Computed values

CuInPb2 in Ccce was studied in DFT-r2SCAN, where its total spin moment equals 0.00 μB per formula unit.

Cs<sub>2</sub>MnCl<sub>4</sub> (cesium tetrachloromanganate(II)) in I4/mmm was studied in r2SCAN+U+rVV10, where its total spin moment equals 0.00 μB per formula unit.

Within DFT-r2SCAN, CuKS in Cmcm is found to have a total spin moment of 0.00 μB per formula unit.

MgMnGeO5 in C2/c was studied in DFT-r2SCAN (remark: another spin order may be lower), where its total spin moment equals 2.99 μB per formula unit.

Within DFT-r2SCAN, Cs<sub>3</sub>Ge in I-43m is found to have a total spin moment of 0.00 μB per formula unit.

La2HfSe5 in Pnma was studied in DFT-r2SCAN, where its total spin moment equals 0.00 μB per formula unit.

Rh<sub>3</sub>La in R-3m was studied in DFT-r2SCAN, where its total spin moment equals 0.00 μB per formula unit.

LaTaO<sub>4</sub> (lanthanum tantalate) in C2/c was studied in DFT-PBE, where its total spin moment equals 0.00 μB per formula unit.

Within DFT-r2SCAN, InZnTi<sub>6</sub> in P4/mmm is found to have a total spin moment of 0.00 μB per formula unit.

Ru<sub>4</sub>FeMnTi<sub>2</sub> in I4/mmm was studied in DFT-HSE06 (remark: another spin order may be lower), where its total spin moment equals 7.38 μB per formula unit.

Within DFT-r2SCAN, Ti2Nb3W5Si8N22 in P-6m2 is found to have a total spin moment of 0.00 μB per formula unit.

Pd2B in Pnnm was studied in DFT-r2SCAN, where its total spin moment equals 0.00 μB per formula unit.

Within r2SCAN+U, Rb2MgNiF6 in P4/mmm is found to have a total spin moment of 0.00 μB per formula unit.

GaCoRe<sub>2</sub> in F-43m was studied in MS2 (remark: another spin order may be lower), where its total spin moment equals 1.79 μB per formula unit.

Within r2SCAN+rVV10, Yb<sub>2</sub>LiCl<sub>5</sub> in C2/c is found to have a total spin moment of 0.00 μB per formula unit.

Within DFT-r2SCAN, Pd<sub>5</sub>Ru<sub>7</sub>As<sub>36</sub> in P-3 is found to have a total spin moment of 0.00 μB per formula unit.

Within DFT (LDA), Cd<sub>2</sub>Ni<sub>3</sub>Co<sub>3</sub>N<sub>2</sub> in Pmmm (remark: another spin order may be lower) is found to have a total spin moment of 1.93 μB per formula unit.

ZnCu<sub>3</sub>KAs<sub>2</sub> in P2/m was studied in DFT-r2SCAN, where its total spin moment equals 0.00 μB per formula unit.

SnGa<sub>2</sub>O<sub>4</sub>F<sub>2</sub> in Pnma was studied in DFT-HSE06, where its total spin moment equals 0.00 μB per formula unit.

InNa<sub>3</sub>N<sub>2</sub> in Ia-3 was studied in SCAN, where its total spin moment equals 0.00 μB per formula unit.

Within DFT-r2SCAN, Ga<sub>6</sub>Ag<sub>5</sub>O<sub>12</sub> in I-4 (remark: the magnetic order is undecided) is found to have a total spin moment of 0.99 μB per formula unit.

Within DFT (LDA), Pd<sub>8</sub>CoFe<sub>3</sub> in P2/m (remark: another spin order may be lower) is found to have a total spin moment of 13.68 μB per formula unit.

NiFe<sub>3</sub>Sb<sub>3</sub>As<sub>5</sub> in Pm was studied in AM05 (remark: another spin order may be lower), where its total spin moment equals 0.93 μB per formula unit.

Within DFT-PBEsol, ZrTi3H4 in Pmmm is found to have a total spin moment of 0.00 μB per formula unit.

Eu<sub>2</sub>PbI<sub>6</sub> in R-3m was studied in r2SCAN+rVV10, where its total spin moment equals 14.00 μB per formula unit.

ZrSrGe<sub>2</sub>O<sub>7</sub> in C2 was studied in r2SCAN+rVV10, where its total spin moment equals 0.00 μB per formula unit.

ScInGaNiO6 in R3 was studied in mBEEF (remark: another spin order may be lower), where its total spin moment equals 1.0 μB per formula unit.

Co<sub>2</sub>UB<sub>2</sub> in I4/mmm was studied in DFT-r2SCAN, where its total spin moment equals 0.00 μB per formula unit.

LiTe<sub>3</sub> in Im-3m was studied in r2SCAN+rVV10, where its total spin moment equals 0.00 μB per formula unit.

Within DFT-r2SCAN, In<sub>2</sub>NiEu in Cmcm is found to have a total spin moment of 7.10 μB per formula unit.

Bi<sub>2</sub>S<sub>11</sub> in P-1 was studied in DFT-r2SCAN, where its total spin moment equals 0.00 μB per formula unit.

Within DFT-PBEsol, CoW in Pm-3m is found to have a total spin moment of 0.00 μB per formula unit.